[DFT-PBE] SiGeC14 (Imm2, #44): volume of the conventional unit cell = 227.9 Å³, number of formula units Z = 2
[M06-SX] K2RbFrBr2Cl2 (P2/m, #10): volume of the unit cell = 310.4 Å³, number of atoms in the cell = 8
[OFR2] Au3PdTi2 (P4mm, #99): unit-cell volume (6 atoms) = 96.57 Å³
[DFT-HSE06] HfS2 (P42/nmc, #137): conventional cell volume (Z = 2) = 121.8 Å³, volume per atom = 20.30 Å³
[MEAM (force field)] PdV2 (Fd-3m, #227): unit-cell volume = 334.3 Å³, number of atoms in the cell = 24, volume per atom = 13.93 Å³
[MACE-MPA-0 (machine-learned potential)] BaGe5 (P6/mmm, #191): volume of the unit cell = 139.8 Å³, number of atoms in the cell = 6
[BEEF-vdW] FeKO3 (R3, #146): conventional cell volume (hexagonal axes, Z = 6) = 416.9 Å³, volume per atom = 13.90 Å³
[PET-MAD-S 1.6 (machine-learned potential)] RuMoN2 (Pnnm, #58): unit cell volume = 78.84 Å³, number of atoms in the cell = 8, volume per atom = 9.855 Å³
[r2SCAN+rVV10] TlInSe2 (P63/mmc): unit-cell volume (Z = 2) = 213.8 Å³
[DFT-PBEsol] UAgCu4 (F-43m) (remark: not the ground state): unit cell volume (24 atoms) = 348.0 Å³
[DFT-HSE06] Hg3MgS4 (R3m, #160): unit cell volume (hexagonal axes) = 604.3 Å³, number of formula units Z = 3
[DFT-HSE06] MnAl2O4 spinel (Fd-3m) (remark: not the ground state): unit cell volume (Z = 8) = 551.6 Å³, volume per atom = 9.850 Å³
[SevenNet-l3i5 (machine-learned potential)] RbCo3O6 (C2/m): unit-cell volume = 280.2 Å³, number of formula units Z = 2
[DFT-r2SCAN] Zn5Ir2RhMg2 (P4/mbm, #127): volume of the conventional unit cell (20 atoms) = 308.2 Å³
[DFT-PBEsol] Rh4NiSi2 (R-3m): conventional cell volume (hexagonal axes) = 275.6 Å³, number of atoms in the cell = 21
[DFT-r2SCAN] NiLa2C2 (I4/mmm, #139): volume of the conventional unit cell = 187.9 Å³, number of atoms in the cell = 10, volume per atom = 18.79 Å³
[DFT-PBEsol] rocksalt ZnTe: volume of the unit cell = 181.1 Å³, number of atoms in the cell = 8
[DFT-PBEsol] SrPdPt4 (P-6m2): volume of the conventional unit cell (6 atoms) = 109.5 Å³
[DFT (LDA)] NbHf4Sc3N8 (P4/mmm, #123): unit cell volume = 174.1 Å³, number of formula units Z = 1, volume per atom = 10.88 Å³
[DFT (LDA)] Sn2GeSi (P-4m2, #115): unit cell volume = 107.7 Å³, number of formula units Z = 1, volume per atom = 26.92 Å³
[DFT-r2SCAN] ThBiTe (P4/nmm, #129): cell volume (6 atoms) = 189.4 Å³, volume per atom = 31.56 Å³
[DFT-r2SCAN] Pb2SiGe2C (P3m1, #156): unit cell volume (6 atoms) = 142.3 Å³, volume per atom = 23.71 Å³
[BEEF-vdW] Mo2FeRbO8 (P-3m1, #164): unit-cell volume (12 atoms) = 227.0 Å³
[DFT-r2SCAN] Ti3P-type La3Ge (P42/n, #86): volume of the conventional unit cell (Z = 8) = 1035 Å³, volume per atom = 32.34 Å³
[PET-OMAD-S (machine-learned potential)] ZnMgTe2 (P-4m2, #115): cell volume V = 122.4 Å³, number of atoms in the cell = 4, volume per atom = 30.59 Å³
[AM05] Sn2LiAs2 (R-3m, #166): conventional cell volume (hexagonal axes, Z = 3) = 345.6 Å³
[DFT-PBEsol] AlAgZr (P-62m, #189): cell volume (9 atoms) = 164.8 Å³
[rVV10] PdGeS3 (C2/m, #12): unit cell volume = 440.4 Å³, number of atoms in the cell = 20
[DFT-HSE06] Pb3SnS3Se (R3m, #160): cell volume (hexagonal axes, Z = 3) = 642.8 Å³
[DFT-PBEsol] GaInAu2Se4 (I-4, #82): unit-cell volume = 409.5 Å³, number of formula units Z = 2
[DFT-HSE06] Fe3O2F5 (P21/c, #14): unit-cell volume = 467.6 Å³, number of atoms in the cell = 40
[PET-MAD-S 1.6 (machine-learned potential)] GaIn2Sb3 (Imm2, #44): unit-cell volume (Z = 2) = 394.4 Å³, volume per atom = 32.87 Å³